- triclinic Li3NbO4 (P-1): r2SCAN+rVV10 ΔE_f -2.63 eV atom⁻¹